MACE-MPA-0 (machine-learned potential) run on LuTmIn2 [Fm-3m] finished: unit cell volume (Z = 4) = 411.6 Å³, volume per atom = 25.72 Å³
r2SCAN run on LaPtAl [P-62m, No. 189] finished: unit cell volume (Z = 3) = 196.6 Å³
SevenNet-l3i5 (machine-learned potential) run on cubic PbZrO3 finished: unit cell volume (5 atoms) = 74.61 Å³
r2SCAN run on Mg4TeSe2S [I-42m, No. 121] finished: unit cell volume = 431.8 Å³, number of formula units Z = 2, volume per atom = 26.99 Å³
r2SCAN+rVV10 run on Mo2Se5 [P3, No. 143] finished: unit cell volume (42 atoms) = 915.2 Å³
PBEsol run on B20 PtAl [P213] finished: unit cell volume = 115.3 Å³, number of atoms in the cell = 8, volume per atom = 14.42 Å³
LDA run on CoB [Pnma] finished: unit cell volume (Z = 4) = 58.90 Å³, volume per atom = 7.363 Å³
r2SCAN+SOC run on ordered Zr0.5Ti0.5Si [Amm2, No. 38] finished: unit cell volume = 130.4 Å³, number of atoms in the cell = 8
PET-OMat-S (machine-learned potential) run on Hf3ZrNi4Ge4 [Pm, No. 6] finished: unit cell volume = 185.4 Å³, number of formula units Z = 1, volume per atom = 15.45 Å³
SevenNet-l3i5 (machine-learned potential) run on Li2InCd [Fm-3m, No. 225] finished: unit cell volume = 301.2 Å³, number of formula units Z = 4
r2SCAN+rVV10 run on Zn2TeSe [R3m, No. 160] finished: unit cell volume (hexagonal axes) = 303.0 Å³, number of formula units Z = 3
PBEsol run on Co2TaAl3 [Cmmm, No. 65] finished: unit cell volume (Z = 2) = 159.8 Å³